First-principles data

At the r2SCAN meta-GGA level, InRhTi2 in P4/mmm shows a volume-specific absorption cross-section σ_abs/V of a small sphere in H₂O (400–700 nm) of 11 μm²/μm³ and a volume-specific absorption cross-section σ_abs/V of a small sphere in H₂O (700–1350 nm) of 3.7 μm²/μm³.